Computed values

We ran r2SCAN meta-GGA on IrPrP (#109) and found that its C11 is 189 GPa, its C12 is 107 GPa, its C13 is 122 GPa, its C33 is 235 GPa, its C44 is 48.8 GPa and its C66 is 60.6 GPa.
We ran r2SCAN+U on VCrNaF6 (#163) and found that its total magnetic moment per atom is 0.67 μB per atom.